Simulation summary

[r2SCAN+rVV10] LiS2SnTl [C2/m]: average Bader volume per Li atom = 3.2 Å3, average Bader volume per Tl atom = 30.9 Å3, average Bader volume per Sn atom = 25.5 Å3, average Bader volume per S atom = 31.3 Å3
[r2SCAN] Ni5Sn3Sr [Cmcm]: average Bader volume per Sr atom = 19.5 Å3, average Bader volume per Ni atom = 15.0 Å3, average Bader volume per Sn atom = 22.1 Å3
[r2SCAN+U] LaO6SrTi2 [I-42m]: average Bader volume per Sr atom = 15.4 Å3, average Bader volume per La atom = 17.9 Å3, average Bader volume per Ti atom = 7.0 Å3, average Bader volume per O atom = 12.3 Å3
[r2SCAN+U+rVV10] KWCl6 (potassium hexachlorotungstate(V)) [C2/c]: average Bader volume per K atom = 22.1 Å3, average Bader volume per W atom = 11.6 Å3, average Bader volume per Cl atom = 28.4 Å3
[r2SCAN] MgPtZn2 [I4/mmm]: average Bader volume per Mg atom = 5.2 Å3, average Bader volume per Pt atom = 24.6 Å3, average Bader volume per Zn atom = 14.4 Å3
[r2SCAN+rVV10] As2Sn3Te6 [P-3]: average Bader volume per Sn atom = 25.7 Å3, average Bader volume per As atom = 25.0 Å3, average Bader volume per Te atom = 39.3 Å3
[r2SCAN+rVV10] La3NbSb5 [P63/mcm]: average Bader volume per La atom = 22.7 Å3, average Bader volume per Nb atom = 17.1 Å3, average Bader volume per Sb atom = 32.7 Å3
[r2SCAN] Fe3Si2Sr [P63/mmc]: average Bader volume per Sr atom = 19.6 Å3, average Bader volume per Fe atom = 13.8 Å3, average Bader volume per Si atom = 20.0 Å3
[r2SCAN] Ca2AgZn16 [R3m]: average Bader volume per Ca atom = 13.9 Å3, average Bader volume per Ag atom = 19.3 Å3, average Bader volume per Zn atom = 16.0 Å3
[r2SCAN] GaRh2Ti [I4/mmm]: average Bader volume per Rh atom = 17.5 Å3, average Bader volume per Ti atom = 9.0 Å3, average Bader volume per Ga atom = 12.1 Å3
[r2SCAN] RuBiAsO [P4/nmm]: average Bader volume per Ru atom = 17.4 Å3, average Bader volume per Bi atom = 19.6 Å3, average Bader volume per As atom = 20.4 Å3, average Bader volume per O atom = 13.0 Å3
[r2SCAN+U] Cs4O12Pu3Rb [I4/mmm]: average Bader volume per Cs atom = 30.9 Å3, average Bader volume per Rb atom = 22.2 Å3, average Bader volume per Pu atom = 14.3 Å3, average Bader volume per O atom = 14.8 Å3